Calculated properties

Compound	Symmetry	System	Method	Remark	Result
Cr1 O6 Ta2	P-1, triclinic	-	r2SCAN+U	-	electrons per atom (filled shells, Cr 3d) 4.3; band centre from the valence band top (filled shells, Cr 3d) -2.72 eV; electrons per atom (filled shells, Ta 5d) 2.3; band centre from the valence band top (filled shells, Ta 5d) -7.05 eV; electrons per atom (filled shells, O 2p) 4.9; band centre from the valence band top (filled shells, O 2p) -5.84 eV
C₂₀H₁₄Br₂O₂	P-1, triclinic	-	r2SCAN+rVV10	-	mean Bader basin volume (C) 10.0 Å³; mean Bader basin volume (H) 6.7 Å³; mean Bader basin volume (O) 14.3 Å³; mean Bader basin volume (Br) 35.2 Å³
CsRbNbI6	C2	-	r2SCAN+rVV10	-	effective density of valence states at 300 K 2.6e+20 per cm³; distance to the next valence band of its spin 0.65 eV; distance to the valence top of the other spin 0.68 eV
Co4 Ge1 La2 Si3	Amm2, orthorhombic	-	DFT-r2SCAN	-	calculated band gap 0.00 eV
TlFeSbF6	P1	-	r2SCAN+U	-	formation energy -2.33 eV/atom
Au3 Nb1 Se1 Te3	R3m, rhombohedral	-	DFT (LDA)	-	formation energy -0.25 eV/atom
β-Ga₁.₇₅In₀.₂₅O₃/β-Ga₂O₃ interface, pseudomorphic on β-Al₀.₇₅In₀.₅Ga₀.₇₅O₃(010)	-	-	a dielectric-dependent hybrid + SOC	this method failed a lab check: barrier for holes	hole barrier from the first layer into the second -0.0605 eV
Ag6 In1 Mg1	Amm2, orthorhombic	-	DFT-r2SCAN	-	elastic constant (C11) 156 GPa; elastic constant (C12) 58.6 GPa; elastic constant (C13) 62.5 GPa; elastic constant (C22) 136 GPa; elastic constant (C23) 84.7 GPa; elastic constant (C33) 117 GPa
Ba1 O4 Pt2	I4₁/a, tetragonal	-	DFT-r2SCAN	-	states at Fermi level with spin-orbit coupling 0.50 per eV per atom
LiNi4O5	C2/m	-	r2SCAN+U	-	volume 8.9 Å³/atom
O5 Ru1 W1	C2, monoclinic	-	r2SCAN+rVV10	-	density 7.75 g/cm³; energy above competing phases 47 meV/atom; cohesive energy 6.01 eV/atom; states at Fermi level 0.14 per eV per atom
Bi1 Cs2 F6 Tl1	Fm-3m, cubic	-	DFT-r2SCAN	-	energy above hull 26 meV/atom; cohesive energy 3.70 eV/atom; density 5.61 g/cm³; formation energy with spin-orbit coupling -2.528 eV/atom
La4Mg7Ge6	C2/m	(001) surface, ending in Mg over LaMg	DFT-r2SCAN	-	work function 3.10 eV
Ni3RhIr	P-1	-	DFT-r2SCAN	-	magnetisation 0.71 T; spin polarisation at Fermi level -44 %
Hf1 Mo1 Nb4 Ti2	R-3m, rhombohedral	(01-18)-oriented surface	DFT-PBEsol	-	surface energy 2.22 J/m2
K2USb2Se6	C2/m	-	r2SCAN+rVV10 shifted to the HSE06 gap	-	calculated onset above band gap 0.59 eV; onset of direct absorption at 10 per μm 3.14 eV; direct absorption at 589 nm 0.32 per μm; efficiency of an ideal solar cell 0.5 μm thick by direct absorption 11.4 %